First-principles data

r2SCAN+rVV10 gives Sn₄SbTe₇ in P3̄m1 a states at the Fermi level of 0.45 per eV per atom. r2SCAN predicts that alpha-osmium tetraphosphide has an electron density of states mass of 0.56 m_e, an effective density of conduction states at 300 K of 1.1e+19 per cm³, a distance to the next conduction band of 0.78 eV, a hole mass of 0.65 m_e, a hole density of states mass of 2.2 m_e and an effective density of valence states at 300 K of 8e+19 per cm³. HSE06 gives the (100) surface of SnAg₂CaS₄ in I4̄2m (12.2 Å film) a surface ionization energy of 6.4 eV. r2SCAN predicts that NbLi₃S₂Se₂ in Cmm2 has a mean electron mass of 1.77 m_e. HSE06 gives a Li(Ca) center in VCa₂O₄Cl in Pbcm (site 4d at 0.36 0.53 0.25) (remark: further charges may be stable) a transition level above valence band (0/-1) of 0.81 eV and a transition level below conduction band (0/-1) of 4.12 eV. PBEsol0 predicts that Cd₂SrCs₂S₄ in C2/m (on the lattice of Cs2SrZn2S4) has a calculated smallest direct gap of 3.639 eV. MS0 gives InFe₂Hf in P4/mmm a density of states within about 0.2 eV of the Fermi level of 0.528 states/eV per atom, a mean Fermi velocity of 4.352 10⁵ m/s, a spin polarisation near the Fermi level of -1.06 % and a largest spin moment on one atom of 2.189 μB. r2SCAN+rVV10 gives C₆H₁₅N₃OP₂ in P3̄ a shear modulus of 6.9 GPa, a Young's modulus of 17.5 GPa, a Poisson ratio of 0.27, a density of 1.47 g/cm³, a hydrostatic bulk modulus of 12.3 GPa and a universal anisotropy index of 0.55.